First-principles data

Within r2SCAN+U+rVV10, Tl2Ni(H2P2O7)2·2H2O in P-1 is found to have a dNN(H–O) of 0.98 Å, a dNN(P–O) of 1.50 Å, a dNN(Ni–O) of 2.04 Å and a dNN(Tl–O) of 2.82 Å. N-type conduction in MgAgAs-type ErNiSb was studied in HSE06, where its largest ratio of power factor to scattering time at room temperature equals 21 ×10¹⁰ W/(m K² s), its largest ratio of power factor to scattering time at 600 K equals 53 ×10¹⁰ W/(m K² s) and its largest ratio of power factor to scattering time at 900 K equals 89 ×10¹⁰ W/(m K² s). Within PBEsol, ZnGaAlS4 in I-4 (at 2 GPa) is found to have a lowest optical phonon frequency at Γ (imaginary shown as negative) of 105.4 1/cm. Within r2SCAN+U, Ca3FeRhO6 in R-3c is found to have a bulk modulus B of 136 GPa. Hg2SeTe in Pmn2_1 was studied in r2SCAN, where its volume per atom equals 32.4 Å³ per atom. Y4AlSe3 in Cmmm was studied in r2SCAN+rVV10, where its CIELAB lightness L* equals 68, its colour parameter a* equals 3, its b* coordinate in CIELAB colour space equals 5 and its CIE 1976 a,b chroma equals 6. Pt3Sn2Ge2 in C2/m was studied in r2SCAN, where its Re(ε) at 633 nm equals -9.4 and its imaginary part of the dielectric constant at a wavelength of 633 nm equals 23. CaLaGaO4 in Pnma (at 300 K) was studied in r2SCAN, where its third-order anharmonic force in classically sampled thermal configurations as a percent of the harmonic force equals 17, its 4ph percentage of the scattering rate of heat-carrying modes equals 3 and its wave-like tunneling share of κL in percent equals 4.